First-principles data

r2SCAN run on orthorhombic Rh₂Si [No. 62] finished: cell volume V = 157.6 Å³, number of formula units Z = 4, volume per atom = 13.13 Å³
r2SCAN run on orthorhombic Sn₂PbS₂Se [No. 36] finished: volume of the unit cell (Z = 4) = 672.0 Å³, volume per atom = 28.00 Å³
r2SCAN+rVV10 run on Rb2PbBr6 [Fm-3m] finished: cell volume (36 atoms) = 1225 Å³
LDA run on trigonal VCa₂I₆ [No. 162] finished: unit cell volume = 315.9 Å³, number of formula units Z = 1, volume per atom = 35.10 Å³
PET-OMat-S (machine-learned potential) run on hexagonal Ti₂HfTe₃ [No. 190] finished: conventional cell volume = 267.2 Å³, number of formula units Z = 2, volume per atom = 22.27 Å³
HSE06 run on orthorhombic GaNb [No. 63] finished: volume of the unit cell = 131.2 Å³, number of atoms in the cell = 8
r2SCAN run on rhombohedral V₂AuCuO₆ [No. 146] (remark: doubtful: it relaxed to a cell whose proportions differ from the given one's by over 8%) finished: unit-cell volume (hexagonal axes, Z = 3) = 330.8 Å³
r2SCAN+rVV10 run on monoclinic ZnBe₃Po₂Te₂ [No. 6] finished: unit-cell volume = 200.2 Å³, number of atoms in the cell = 8
r2SCAN run on orthorhombic Cu₃NiNb₂Ti₂ [No. 25] finished: unit cell volume = 115.0 Å³, number of formula units Z = 1
r2SCAN run on AgMoO2(AsO4) [P-1] finished: unit cell volume (Z = 2) = 239.9 Å³
LDA run on CaMg2H6 [P4/mmm] finished: cell volume = 100.7 Å³, number of formula units Z = 1, volume per atom = 11.19 Å³
r2SCAN run on orthorhombic Ag2SO4 [Fddd] finished: conventional cell volume (56 atoms) = 766.1 Å³, volume per atom = 13.68 Å³
PET-MAD-S 1.6 (machine-learned potential) run on tetragonal Al₂Rh₃IrW₂ [No. 107] finished: unit cell volume = 224.7 Å³, number of formula units Z = 2
vdW-DF-cx run on arsenolamprite (As) finished: conventional cell volume (8 atoms) = 187.5 Å³
r2SCAN run on tetragonal In₂RuMgBa [No. 123] finished: unit cell volume (5 atoms) = 137.7 Å³
MS2 run on cubic TiBa₃O₅ [No. 215] finished: unit cell volume (9 atoms) = 177.4 Å³